rhombohedral V₃Ti₃Sb₂ (R32) was studied in r²SCAN, where its volumetric mass density equals 6.84 g cm⁻³.
monoclinic Pt₅Mn (C2/m) was studied in r²SCAN, where its volumetric mass density equals 18.84 g cm⁻³, its energy above the convex hull of competing phases equals 42 meV per atom, its cohesive energy of the solid equals 5.59 eV atom⁻¹ and its DOS at the Fermi level equals 1.05 per eV per atom.
a-Al₂O₃-HfO₂-MgO (34.8 mol% HfO₂ and 20.3 mol% MgO, balance Al₂O₃) was studied in r2SCAN+rVV10 (remark: a learned potential made the glass), where its specific mass equals 5.06 g cm⁻³.
Within r2SCAN+rVV10, a-SiO₂-GeO₂-Al₂O₃ (23.2 mol% GeO₂ and 5.3 mol% Al₂O₃, balance SiO₂) (remark: a learned potential made the glass) is found to have a gravimetric density of 2.631 g cm⁻³, an elastic modulus (E) of 68.606 GPa, an average cation coordination number of 4.000, an average bond length of 1.661 Å and a ΔE_f of -2.675 eV atom⁻¹.